ReLi2Cl6 (space group R-3)
functional: HSE06@PBE
remark: not the ground state
net moment per formula unit: 3.00 μB

FeO (space group P4_2/mmc)
functional: r2SCAN+SOC
remark: not the ground state
net moment per formula unit: 2.04 μB

tetragonal SiS2 (space group I-42d)
functional: HSE06
net moment per formula unit: 0.00 μB

Ca3Ga2N4 (space group C2/c)
functional: r2SCAN
net moment per formula unit: 0.00 μB

Rb3CrF7 (space group P4/mbm)
functional: r2SCAN
remark: other calculations of this phase find no net moment
net moment per formula unit: 2.00 μB

VMoI6 (space group P-31m)
functional: r2SCAN+rVV10
remark: another spin order may be lower
net moment per formula unit: 5.00 μB

GdCuHg7Zn7Se8S8 (space group Cm)
functional: r2SCAN+rVV10
remark: the magnetic order is undecided
net moment per formula unit: 7.00 μB

CaHg2ZnTe4 (space group I-4)
functional: r2SCAN+rVV10
net moment per formula unit: 0.00 μB

KFeCl4 (space group P2_1/m)
functional: r2SCAN+U+rVV10
net moment per formula unit: 0.00 μB

PrMg6Si2 (space group P4/mmm)
functional: r2SCAN
remark: 4f moments left out
net moment per formula unit: 0.00 μB

YPdSn (space group P-62m)
functional: r2SCAN
net moment per formula unit: 0.00 μB

CsCl (space group F-43m)
functional: PBE
net moment per formula unit: 0.00 μB

FeNi2Ga (space group P4/mmm)
functional: HISS
net moment per formula unit: 3.95 μB

purple plague (AuAl2) (space group Fm-3m)
functional: PBE
net moment per formula unit: 0.00 μB

orthorhombic Nd2NiO4 (space group Cmce)
functional: r2SCAN+U
remark: 4f moments left out
net moment per formula unit: 0.00 μB

EuPt4Ge12 (space group Im-3)
functional: PBE+U
remark: other calculations of this phase find no net moment
net moment per formula unit: 6.94 μB

LiNiNbO4 (space group P4_322)
functional: r2SCAN
net moment per formula unit: 2.00 μB

NaLiS (space group P4/nmm)
functional: r2SCAN+rVV10
net moment per formula unit: 0.00 μB

NaLi3TiO4 (space group Fmm2)
functional: r2SCANh
net moment per formula unit: 0.00 μB

BiTeClO2(TeO3) (space group Cm)
functional: r2SCAN+rVV10
net moment per formula unit: 0.00 μB

NaBaCu2Sb2 (space group P-3m1)
functional: r2SCAN+rVV10
net moment per formula unit: 0.00 μB

Co2AgTe (space group P-3m1)
functional: r2SCAN
net moment per formula unit: 0.00 μB

Sc3ZnIn3 (space group C2/m)
functional: r2SCAN
net moment per formula unit: 0.8 μB

KErTe2 (space group R-3m)
functional: r2SCAN
remark: 4f moments left out
net moment per formula unit: 0.00 μB

Sr3Ce2PaN6 (space group C2/m)
functional: r2SCAN
net moment per formula unit: 1.00 μB

Ni3Si (space group Pm-3m)
functional: vdW-DF3-opt2
net moment per formula unit: 0.00 μB

Sn3V4O16 (space group P-1)
functional: r2SCAN
net moment per formula unit: 0.00 μB

Lu24Cu23InO72 (space group P-1)
functional: r2SCAN+U
net moment per formula unit: 0.00 μB

CaNb6Ga (space group I4/mmm)
functional: r2SCAN
net moment per formula unit: 0.00 μB

Cs2VF4 (space group I4/mmm)
functional: LDA
net moment per formula unit: 0.00 μB

B3 MgO
functional: r2SCAN+U
net moment per formula unit: 0.00 μB

D022-ordered CrNi3
functional: r2SCAN
net moment per formula unit: 0.39 μB